Calculated properties

We ran PBEsol on HfZr2GeO8 [#166] and found that its unit cell volume (hexagonal axes, 36 atoms) is 372.7 Å³ and its volume per atom is 10.35 Å³. When HAsTeO5 [P21/c] is calculated with r2SCAN+rVV10, the unit cell volume (Z = 4) is 397.4 Å³. When Sr7Ag3 [#186] is calculated with r²SCAN, the unit cell volume (20 atoms) is 813.8 Å³. When Bi2S3 [Fddd] is calculated with r2SCAN+rVV10, the unit cell volume (Z = 16) is 2249 Å³ and the volume per atom is 28.11 Å³. We ran PBEsol on KPdS6Br [#149] and found that its unit cell volume (9 atoms) is 231.6 Å³. We ran r2SCAN+U+rVV10 on Fr3MnCl5 [I4/mcm] and found that its unit cell volume (Z = 4) is 1280 Å³. When CoGe2 [#164] is calculated with MACE-MPA-0 (machine-learned potential), the unit cell volume (3 atoms) is 45.45 Å³. When HfWTi2Si4 [#6] is calculated with AM05, the unit cell volume is 117.8 Å³ and the number of formula units Z is 1. When Zr3WRu2Si3 [#38] is calculated with MS2, the unit cell volume is 287.5 Å³ and the number of formula units Z is 2. We ran LDA on antiperovskite Li3SeH and found that its unit cell volume (5 atoms) is 58.20 Å³. When RbAuC2 [#123] is calculated with PBEsol, the unit cell volume (4 atoms) is 102.9 Å³. We ran r2SCAN+SOC on InZrF5 [#44] and found that its unit cell volume (Z = 2) is 300.2 Å³. We ran r²SCAN on W3O6(BO3)2 [#8] and found that its unit cell volume (Z = 4) is 929.6 Å³. When PtCo2CuRuAl5 [#8] is calculated with r²SCAN, the unit cell volume is 277.0 Å³, the number of atoms in the cell is 20 and the volume per atom is 13.85 Å³. When AgCu5P [#123] is calculated with vdW-DF2, the unit cell volume (Z = 1) is 106.3 Å³ and the volume per atom is 15.19 Å³. We ran r²SCAN on AlAsO4 [Cmmm] and found that its unit cell volume (12 atoms) is 107.4 Å³. We ran r²SCAN on HfZrO3Se [#25] and found that its unit cell volume (6 atoms) is 96.63 Å³ and its volume per atom is 16.10 Å³. When La2GeP2O2 [#115] is calculated with PBE, the unit cell volume is 140.9 Å³ and the number of formula units Z is 1. We ran SevenNet-0 (machine-learned potential) on D022-type Ni3Al and found that its unit cell volume is 90.78 Å³ and its number of formula units Z is 2. When BaSbAsO6 [P312] is calculated with PBEsol, the unit cell volume is 132.3 Å³ and the number of atoms in the cell is 9. When HgSnSe2 [#166] is calculated with PBE, the unit cell volume (hexagonal axes) is 309.9 Å³, the number of formula units Z is 3 and the volume per atom is 25.82 Å³. When Y3Ni2Ru [#123] is calculated with r²SCAN, the unit cell volume is 115.6 Å³ and the number of atoms in the cell is 6. We ran r2SCAN+U on Mg2VO3 [P-3m1] and found that its unit cell volume (Z = 1) is 57.24 Å³ and its volume per atom is 9.540 Å³. We ran r²SCAN on TaV5Mo4 [#123] and found that its unit cell volume is 145.6 Å³, its number of atoms in the cell is 10 and its volume per atom is 14.56 Å³.